crystal & space group & system & theory & remark & total magnetic moment per atom [μB per atom] \\
\hline
Cr2ZrTi2CP4 & Imm2 & - & PBEsol & - & 0.3 \\
MgIn₂GeN₄ & Pmn2₁ & - & r2SCAN+rVV10 & - & 0.0 \\
Li₆TiSi & Pmmn & - & r2SCAN & the magnetic order is undecided & 0.0 \\
Ac₂Pd₂O₇ & Fd3̄m & - & r2SCAN & - & 0.0 \\
chalcopyrite ZnSiAs₂ & I4̄2d & - & r2SCAN & - & 0.0 \\
Sc₃CrPd₁₂ & P4/mmm & - & r2SCAN & - & 0.0 \\
Ni₂PaTeO₈ & Cmmm & - & r2SCAN+U & - & 0.3 \\
NaNiCl₄ & P1̄ & - & r2SCAN+U+rVV10 & - & 0.0 \\
HgGeN2 & Pna21 & - & r2SCANh & - & 0.0 \\
Ti2CuAl3 & P63/mmc & - & r2SCAN & - & 0.3 \\
InGa & P4/mmm & - & PBEsol & - & 0.0 \\
Rh₅Co & P3̄m1 & (0001) biaxial strain, ε = -0.5% & r2SCAN & - & 0.4 \\
Bi₂MnTe₄ & R3̄m & - & SCAN & in its own antiferromagnetic order & 0.0 \\
K₃NiPd₃O₈ & C2/m & - & r2SCAN+U & - & 0.0 \\
Cd₂MnSe₃ & P6₃mc & - & PBEsol & not the ground state & 0.8 \\
Ti2Cu3Ga & P4/mmm & on the lattice of Ti2Ru3Ga & revTPSS & - & 0.2 \\